DFT results

Compound; Symmetry; Theory; Result
BiRhPu; Pnma; r2SCAN meta-GGA; "Pu 6d orbital occupancy per atom 2.3; Pu 5f orbital occupancy per atom 5.4; occupied Pu 5f band center relative to the Fermi level -1.10 eV; Rh 4d orbital occupancy per atom 8.4; occupied Rh 4d band center relative to the Fermi level -2.29 eV; Bi 6s orbital occupancy per atom 1.5"
CrZnCsTe3; P21/m; r2SCAN+rVV10; "Cs 5p orbital occupancy per atom 6.0; centre of gravity of the occupied Cs 5p states with respect to the top of the valence band -9.23 eV; Zn 3d orbital occupancy per atom 10; centre of gravity of the occupied Zn 3d states with respect to the top of the valence band -7.54 eV; Cr 3d orbital occupancy per atom 4.8; centre of gravity of the occupied Cr 3d states with respect to the top of the valence band -2.13 eV"
Ag3KBr6; Cmmm; r2SCAN+rVV10; "K 3p orbital occupancy per atom 6.0; occupied K 3p band center relative to the Fermi level -12.82 eV; Ag 4d orbital occupancy per atom 9.7; occupied Ag 4d band center relative to the Fermi level -3.41 eV; Br 4p orbital occupancy per atom 5.5; occupied Br 4p band center relative to the Fermi level -2.42 eV"
AlH7B2P2O13; C2/c; r2SCAN meta-GGA; "Al 3p orbital occupancy per atom 0.7; centre of gravity of the occupied Al 3p states with respect to the top of the valence band -4.97 eV; H 1s orbital occupancy per atom 0.4; centre of gravity of the occupied H 1s states with respect to the top of the valence band -6.65 eV; B 2p orbital occupancy per atom 1.1; centre of gravity of the occupied B 2p states with respect to the top of the valence band -6.24 eV"
AgCuLa2Si2; P-6m2; r2SCAN meta-GGA; "Ag 4d orbital occupancy per atom 9.7; occupied Ag 4d band center relative to the Fermi level -5.66 eV; Si 3p orbital occupancy per atom 3.3; occupied Si 3p band center relative to the Fermi level -2.11 eV"
CuNi3Co2; P-3m1; r2SCAN meta-GGA; "Co 3d orbital occupancy per atom 7.7; occupied Co 3d band center relative to the Fermi level -2.96 eV; Ni 3d orbital occupancy per atom 8.8; occupied Ni 3d band center relative to the Fermi level -2.18 eV; Cu 3d orbital occupancy per atom 9.7; occupied Cu 3d band center relative to the Fermi level -3.28 eV"
Tb8CoGa3; P63mc; r2SCAN meta-GGA; "Tb 5d orbital occupancy per atom 2.1; centre of gravity of the occupied Tb 5d states with respect to the top of the valence band -1.64 eV; Co 3d orbital occupancy per atom 7.8; centre of gravity of the occupied Co 3d states with respect to the top of the valence band -1.77 eV; Ga 4s orbital occupancy per atom 1.2; centre of gravity of the occupied Ga 4s states with respect to the top of the valence band -6.36 eV"
EuBi2O4Br; P4/mmm; r2SCAN meta-GGA; "Bi 6p orbital occupancy per atom 1.4; centre of gravity of the occupied Bi 6p states with respect to the top of the valence band -3.59 eV; O 2p orbital occupancy per atom 4.9; centre of gravity of the occupied O 2p states with respect to the top of the valence band -2.48 eV; Br 4p orbital occupancy per atom 5.5; centre of gravity of the occupied Br 4p states with respect to the top of the valence band -1.83 eV"